{"formula": "ordered Mg0.5Cd0.5Cl2", "sg": "C2/m, monoclinic", "xc": "MACE-MPA-0+D3(BJ) (machine-learned potential)", "Voigt–Reuss–Hill shear modulus [GPa]": 14.46, "Young's modulus (Voigt–Reuss–Hill average) [GPa]": 36.42}